| crystal | space group | theory | result |
|---|---|---|---|
| Ca$_3$Cu$_2$Sb$_3$ | Cmcm, No. 63 | r2SCAN | bare Drude plasma energy 2.52 eV; smallest principal Drude plasma energy ħω_p 2.25 eV; lowest plasmon frequency 13.33 eV; solar absorptance of an opaque sample 60 %; visible light transmittance of a 10 nm film 36 %; width of the hyperbolic region 0.00 eV |
| Cu$_4$Ge$_2$Si$_2$Y$_3$ | Immm, No. 71 | r2SCAN | bare Drude plasma energy 3.12 eV; smallest principal Drude plasma energy ħω_p 2.50 eV; lowest plasmon frequency 15.48 eV; solar absorptance of an opaque sample 51 %; visible light transmittance of a 10 nm film 25 %; width of the hyperbolic region 0.00 eV |
| Ag$_2$CuZn$_3$ | Cmmm, No. 65 | r2SCAN | bare Drude plasma energy 8.02 eV; smallest principal Drude plasma energy ħω_p 7.21 eV; lowest plasmon frequency 11.18 eV; −ε$_1$/ε$_2$ at 633 nm 3.5; solar absorptance of an opaque sample 19 %; visible light transmittance of a 10 nm film 46 % |
| AsPtTh | P3m1, No. 156 | r2SCAN | bare Drude plasma energy 3.52 eV; smallest principal Drude plasma energy ħω_p 2.89 eV; lowest plasmon frequency 0.98 eV; threshold photon energy ħω_ib for interband absorption 0.97 eV; extent of the optically clear region above the plasmon energy 0.00 eV; solar absorptance of an opaque sample 54 % |
| AuBPt$_3$ | C2/m, No. 12 | r2SCAN | bare Drude plasma energy 6.05 eV; smallest principal Drude plasma energy ħω_p 5.33 eV; lowest plasmon frequency 21.96 eV; −ε$_1$/ε$_2$ at 633 nm 0.54; solar absorptance of an opaque sample 33 %; visible light transmittance of a 10 nm film 29 % |
| BiCoO$_6$Rh | P312, No. 149 | r²SCAN+U | bare Drude plasma energy 2.10 eV; smallest principal Drude plasma energy ħω_p 1.58 eV; lowest plasmon frequency 1.76 eV; extent of the optically clear region above the plasmon energy 0.00 eV; solar absorptance of an opaque sample 61 %; visible light transmittance of a 10 nm film 70 % |
| La2Pd4CuP3 | P-4m2 | r2SCAN | bare Drude plasma energy 3.50 eV; smallest principal Drude plasma energy ħω_p 1.96 eV; lowest plasmon frequency 13.81 eV; solar absorptance of an opaque sample 50 %; visible light transmittance of a 10 nm film 35 %; width of the hyperbolic region 0.00 eV |
| Ca$_2$CuGe$_3$ | Pmm2, No. 25 | r2SCAN | bare Drude plasma energy 3.19 eV; smallest principal Drude plasma energy ħω_p 2.81 eV; lowest plasmon frequency 14.20 eV; solar absorptance of an opaque sample 55 %; width of the hyperbolic region 0.00 eV |
| IrLa$_2$Sn | P2$_1$/m, No. 11 | r2SCAN | bare Drude plasma energy 2.57 eV; smallest principal Drude plasma energy ħω_p 1.89 eV; lowest plasmon frequency 12.44 eV; solar absorptance of an opaque sample 48 %; visible light transmittance of a 10 nm film 37 %; width of the hyperbolic region 0.00 eV |
| BiGePd | C2/m, No. 12 | r2SCAN | bare Drude plasma energy 4.91 eV; smallest principal Drude plasma energy ħω_p 4.43 eV; lowest plasmon frequency 15.45 eV; −ε$_1$/ε$_2$ at 633 nm 0.24; solar absorptance of an opaque sample 34 %; visible light transmittance of a 10 nm film 17 % |
| La5Pd2Al | I4/mcm | r2SCAN | bare Drude plasma energy 1.81 eV; smallest principal Drude plasma energy ħω_p 1.66 eV; lowest plasmon frequency 11.01 eV; −ε$_1$/ε$_2$ at 633 nm 0.47; solar absorptance of an opaque sample 35 %; visible light transmittance of a 10 nm film 28 % |
| Sr3Ni6As2P4 | Immm | r2SCAN | bare Drude plasma energy 4.09 eV; smallest principal Drude plasma energy ħω_p 2.99 eV; lowest plasmon frequency 16.09 eV; −ε$_1$/ε$_2$ at 633 nm 0.41; solar absorptance of an opaque sample 42 %; visible light transmittance of a 10 nm film 53 % |
| In5Bi | R32 | r2SCAN | bare Drude plasma energy 7.18 eV; smallest principal Drude plasma energy ħω_p 5.83 eV; lowest plasmon frequency 11.10 eV; −ε$_1$/ε$_2$ at 633 nm 1.7; solar absorptance of an opaque sample 15 %; visible light transmittance of a 10 nm film 13 % |
| Si$_2$Sr$_3$Zn$_3$ | Cmcm, No. 63 | r2SCAN | bare Drude plasma energy 2.15 eV; smallest principal Drude plasma energy ħω_p 1.74 eV; lowest plasmon frequency 11.41 eV; solar absorptance of an opaque sample 52 %; visible light transmittance of a 10 nm film 31 %; width of the hyperbolic region 0.00 eV |
| Mg8Au | I4/mmm | r2SCAN | bare Drude plasma energy 6.68 eV; smallest principal Drude plasma energy ħω_p 6.32 eV; lowest plasmon frequency 10.71 eV; −ε$_1$/ε$_2$ at 633 nm 2.0; solar absorptance of an opaque sample 15 %; visible light transmittance of a 10 nm film 20 % |
| La$_2$SrTe$_3$ | Immm, No. 71 | r²SCAN+rVV10 | bare Drude plasma energy 3.89 eV; smallest principal Drude plasma energy ħω_p 3.22 eV; lowest plasmon frequency 10.40 eV; solar absorptance of an opaque sample 62 %; visible light transmittance of a 10 nm film 82 %; width of the hyperbolic region 0.00 eV |
| MoSi$_6$Ti$_2$ | C222, No. 21 | r2SCAN | bare Drude plasma energy 3.67 eV; smallest principal Drude plasma energy ħω_p 3.51 eV; lowest plasmon frequency 20.17 eV; solar absorptance of an opaque sample 50 %; visible light transmittance of a 10 nm film 21 %; width of the hyperbolic region 0.00 eV |
| Rh$_2$Sc$_5$ | C2/c, No. 15 | r2SCAN | bare Drude plasma energy 1.61 eV; smallest principal Drude plasma energy ħω_p 1.38 eV; lowest plasmon frequency 12.21 eV; −ε$_1$/ε$_2$ at 633 nm 0.05; solar absorptance of an opaque sample 46 %; visible light transmittance of a 10 nm film 31 % |
| BaBiRh$_2$Sb | P2$_1$/m, No. 11 | r2SCAN | bare Drude plasma energy 3.47 eV; smallest principal Drude plasma energy ħω_p 1.96 eV; lowest plasmon frequency 11.45 eV; −ε$_1$/ε$_2$ at 633 nm 0.22; solar absorptance of an opaque sample 44 %; visible light transmittance of a 10 nm film 39 % |
| B$_2$Rh$_3$Yb | P6/mmm, No. 191 | r2SCAN | bare Drude plasma energy 2.94 eV; smallest principal Drude plasma energy ħω_p 2.61 eV; lowest plasmon frequency 13.28 eV; −ε$_1$/ε$_2$ at 633 nm 0.03; solar absorptance of an opaque sample 47 %; visible light transmittance of a 10 nm film 28 % |
| Au3GeBi | Imma | r2SCAN | bare Drude plasma energy 5.46 eV; smallest principal Drude plasma energy ħω_p 3.41 eV; lowest plasmon frequency 10.51 eV; −ε$_1$/ε$_2$ at 633 nm 0.37; solar absorptance of an opaque sample 33 %; visible light transmittance of a 10 nm film 20 % |
| In$_5$Rh$_2$Y | Immm, No. 71 | r2SCAN | bare Drude plasma energy 4.30 eV; smallest principal Drude plasma energy ħω_p 3.87 eV; lowest plasmon frequency 12.72 eV; −ε$_1$/ε$_2$ at 633 nm 0.03; solar absorptance of an opaque sample 40 %; visible light transmittance of a 10 nm film 23 % |
| LaPY$_2$ | R$\bar{3}$m, No. 166 | r²SCAN+rVV10 | bare Drude plasma energy 2.04 eV; smallest principal Drude plasma energy ħω_p 1.44 eV; lowest plasmon frequency 12.61 eV; −ε$_1$/ε$_2$ at 633 nm 0.25; solar absorptance of an opaque sample 48 %; visible light transmittance of a 10 nm film 42 % |
| BaGa$_4$Ge$_3$ | P4/mmm, No. 123 | r2SCAN | bare Drude plasma energy 6.01 eV; smallest principal Drude plasma energy ħω_p 2.48 eV; lowest plasmon frequency 12.95 eV; −ε$_1$/ε$_2$ at 633 nm 0.39; solar absorptance of an opaque sample 34 % |
| AlCu | P2$_1$2$_1$2$_1$, No. 19 | r2SCAN | bare Drude plasma energy 3.80 eV; smallest principal Drude plasma energy ħω_p 3.54 eV; lowest plasmon frequency 16.33 eV; −ε$_1$/ε$_2$ at 633 nm 0.50; solar absorptance of an opaque sample 27 %; visible light transmittance of a 10 nm film 10 % |
| Sr3La3YTe8 | R-3m | r²SCAN+rVV10 | bare Drude plasma energy 2.65 eV; smallest principal Drude plasma energy ħω_p 2.57 eV; lowest plasmon frequency 1.05 eV; extent of the optically clear region above the plasmon energy 0.28 eV; solar absorptance of an opaque sample 75 %; visible light transmittance of a 10 nm film 86 % |
| V5Mo2 | C2/m | r2SCAN | bare Drude plasma energy 5.07 eV; smallest principal Drude plasma energy ħω_p 4.99 eV; lowest plasmon frequency 10.92 eV; −ε$_1$/ε$_2$ at 633 nm 0.05; solar absorptance of an opaque sample 34 %; visible light transmittance of a 10 nm film 16 % |
| Ga$_2$Sn$_4$Sr | Cmmm, No. 65 | r2SCAN | bare Drude plasma energy 5.21 eV; smallest principal Drude plasma energy ħω_p 2.46 eV; lowest plasmon frequency 12.69 eV; −ε$_1$/ε$_2$ at 633 nm 0.42; solar absorptance of an opaque sample 31 %; visible light transmittance of a 10 nm film 15 % |
| Pd$_5$S$_2$ | C2/c, No. 15 | r2SCAN | bare Drude plasma energy 2.64 eV; smallest principal Drude plasma energy ħω_p 2.19 eV; −ε$_1$/ε$_2$ at 633 nm 0.20; solar absorptance of an opaque sample 44 %; visible light transmittance of a 10 nm film 37 %; mean interband ε″ (800–2500 nm) 39 |
| GaMgScZn | F$\bar{4}$3m, No. 216 | r2SCAN | bare Drude plasma energy 4.39 eV; lowest plasmon frequency 13.35 eV; solar absorptance of an opaque sample 38 %; visible light transmittance of a 10 nm film 21 %; mean interband ε″ (800–2500 nm) 51 |
| Ag$_2$AuZn$_6$ | C2/m, No. 12 | r2SCAN | bare Drude plasma energy 8.08 eV; smallest principal Drude plasma energy ħω_p 7.48 eV; lowest plasmon frequency 10.22 eV; −ε$_1$/ε$_2$ at 633 nm 2.0; solar absorptance of an opaque sample 19 %; visible light transmittance of a 10 nm film 30 % |
| CeNiSnH | Pnma | r2SCAN | bare Drude plasma energy 1.79 eV; smallest principal Drude plasma energy ħω_p 1.54 eV; lowest plasmon frequency 13.86 eV; solar absorptance of an opaque sample 50 %; visible light transmittance of a 10 nm film 29 %; width of the hyperbolic region 0.00 eV |